According to r2SCAN, the (041) surface plane of orthorhombic TlFe2S2 (thallium iron sulfide) [Cmcm, #63] (top layer Tl, then S, from the bulk band edges) has a surface ionization energy of 3.62 eV.
According to r2SCAN+rVV10, the (20-1) surface plane of monoclinic Tl2Hg3S4 (thallium mercury sulfide) [C2/c, #15] (top layer Tl, then S, Hg, Tl, HgS2 and S, from the bulk band edges) has a surface ionization energy of 5.73 eV.
At the r2SCAN+rVV10 level, the (001) surface plane of tetragonal ZnGaAlTe4 (zinc gallium aluminum telluride) [I-4, #82] (top layer half a plane of Ga, then 2 Te, from the bulk band edges) shows a surface ionization energy of 5.23 eV.
At the HSE06 level, the (001) surface of Mg2C3 [Pnnm] (ending in Mg2C3 over Mg2C3, from the bulk band edges) shows a surface ionization energy of 4.57 eV.
According to HSE06, monoclinic MnTiVSe2S2 (010) [Cm, #8] (top layer MnTiVSe2S2, then MnTiVSe2S2, from the bulk band edges) has a surface ionization energy of 5.82 eV.
At the r2SCAN+rVV10 level, tetragonal NdCuOTe (102) [P4/nmm, #129] (remark: 4f levels left out) shows a surface ionization energy of 3.76 eV.
According to HSE06, rhombohedral CsClF6 (11-20) [R-3m, #166] (5.7 Å slab) has a surface ionization energy of 8.66 eV.
At the r2SCAN level, a neutral Sn-on-S antisite (3-fold site) in a sheet of Sn2S3 (30-atom cell) (remark: doubtful) shows an ionization energy of 5.43 eV.